DFT results

Nb₅Si₃ [I4/mcm, no. 140] | TASK | density of states within about 0.4 eV of the Fermi level 0.367 states/eV per atom
ordered Sr₀.₅Ca₀.₅Pd₂In [P6̄m2, no. 187], neutral calcium antisite on the strontium site (Ca_Sr), 32-atom cell | hybrid DFT (HSE06) | density of states within about 0.4 eV of the Fermi level 0.397 states/eV per atom
Ti2Pd3Ag [P4/mmm] | DFT (r2SCAN) | density of states within about 0.4 eV of the Fermi level 0.927 states/eV per atom
PSeSiTeY₄ [P2/m, no. 10] | TM | density of states within about 0.4 eV of the Fermi level 0.265 states/eV per atom | energy of mixing from Y4SiPSe2 and Y4SiPTe2 in the P2/m structure 14.38 meV/atom